## Ru2Ir3Co2 [C2/m], (100) surface, 8.7 Å film
DFT-r2SCAN results
vacuum work function: 4.78 eV

## In6WO12 [R-3]
r2SCAN+rVV10 results
theoretical density: 7.62 g/cc
energy relative to competing phases: 4 meV atom⁻¹
E$_{coh}$: 5.05 eV per atom

## CuPO3 [R-3], electrons
r2SCAN + SOC results
Seebeck coefficient at 300 K and a carrier concentration of 1e+18 cm⁻³: -486 uV/K
Seebeck coefficient at 300 K and a carrier concentration of 1e+19 cm⁻³: -291 uV/K
Seebeck coefficient at 300 K and a carrier concentration of 1e+20 cm⁻³: -118 uV/K
Seebeck coefficient at 300 K and a carrier concentration of 1e+21 cm⁻³: -25 uV/K

## monoclinic Sn$_4$Au$_2$La$_3$ [C2/m]
DFT-r2SCAN results
remark: metallic, and in good metals electrons carry most of the heat
K/μ: 2.01
longitudinal sound velocity: 3.61 km/s
shear-wave speed c$_s$: 1.98 km/s
average speed of sound: 2.20 km/s
Debye temperature T$_D$: 216 K
minimum lattice contribution to the thermal conductivity: 0.45 W/mK